First-principles data

When Cl1 O8 Sc1 Tc2 (space group No. 164) is calculated with r2SCAN, the unit cell volume (12 atoms) is 192.1 Å³. When Ag2 Eu1 Si2 (space group No. 139) is calculated with PBEsol+U, the unit cell volume (10 atoms) is 190.6 Å³. When L12 AuAg₃ is calculated with PBEsol, the unit cell volume (Z = 1) is 66.84 Å³ and the volume per atom is 16.71 Å³. We ran PBEsol on Hf1 Ni3 Pt3 Ti1 (space group No. 69) and found that its unit cell volume (64 atoms) is 873.1 Å³ and its volume per atom is 13.64 Å³.